Calculated properties

At the DFT-r2SCAN level, the (011̄2) AgCoS₂ surface (R3̄m) (terminated by S over AgCo) shows a computed gap at face of 0.63 eV. At the DFT-r2SCAN level, the (010) BiHP₄O₁₂ surface (P1̄) (terminated by H (out of HO) over O, O, P, O (out of HO) and PO) shows a computed gap at face of 4.93 eV. According to r2SCAN+U+rVV10, the (101) Rb₃Mn₂Cl₇ surface (I4/mmm) (terminated by a half layer of Rb over Cl, Rb and Cl) has a computed gap at face of 4.56 eV. According to DFT-r2SCAN, the (001) surface of Mg3SeS2 (Immm) (ending in half a plane of MgSe over S) has a computed gap at face of 2.97 eV. At the DFT-r2SCAN level, the (010) surface of wolframite-type ScTaO4 (P2/c) (ending in 2 O over Sc) shows a computed gap at face of 4.66 eV. At the DFT-r2SCAN level, the (101) surface of Sr2Sn (Pnma) (ending in Sn over Sr) shows a computed gap at face of 0.38 eV. At the DFT-r2SCAN level, the (001) NaGaCr₂O₈ surface (C2/m) (terminated by a half layer of Na over O) shows a computed gap at face of 2.49 eV. At the r2SCAN+U level, the (110) ZnVP₂O₇ surface (P2₁/c) (terminated by O over O and ZnVO₅) shows a computed gap at face of 1.86 eV. At the DFT-r2SCAN level, the (010) Sr₂LaSbO₆ surface (P2₁/c) (terminated by O over O and SrO) shows a computed gap at face of 3.15 eV. At the DFT-r2SCAN level, the (110) LaGaOSe₂ surface (Pca2₁) (terminated by LaSe over Ga) shows a computed gap at face of 2.07 eV. At the DFT-r2SCAN level, the (001) Ba₂Cu₂ThS₅ surface (C2/m) (terminated by a half layer of S over BaS) shows a computed gap at face of 0.84 eV. According to DFT-r2SCAN, the (001) SrIrO₄ surface (C2/c) (terminated by O over O and SrIr) has a computed gap at face of 0.24 eV. At the DFT-r2SCAN level, the (100) Ge₂ON₂ surface (Cmc2₁) (terminated by a half layer of O over Ge) shows a computed gap at face of 1.39 eV. According to DFT-r2SCAN, the (112̄0) BaPtO₃ surface (P6₃mc) (terminated by O over BaPtO) has a computed gap at face of 1.78 eV.